Calculated properties

According to QSGW, Na3TeF [Pm-3m] has a calculated band gap of 4.89 eV.